AsGeV (I4mm, #107); r2SCAN meta-GGA; unit cell volume (6 atoms): 88.04 Å³
NaCu4As2 (R-3m); r2SCAN+rVV10; unit cell volume (hexagonal axes): 333.5 Å³; number of formula units Z: 3
NiCoB2 (P21/m); PET-OMat-S (machine-learned potential); unit cell volume: 63.28 Å³; number of atoms in the cell: 8
AsBa2S6Ta (R-3, #148); DFT (PBE); unit cell volume (hexagonal axes): 726.9 Å³; number of formula units Z: 3
CaAl2Si2-type As2BaCd2; DFT (PBEsol); unit cell volume: 133.6 Å³; number of atoms in the cell: 5
HgGaTeI (P3m1); HSE06+D3; unit cell volume (Z = 1): 135.7 Å³
Cu2NiSe4Si (Fmm2, #42); r2SCAN meta-GGA; unit cell volume (32 atoms): 656.3 Å³
stibnite S3Sb2; r2SCAN+rVV10; unit cell volume (20 atoms): 494.2 Å³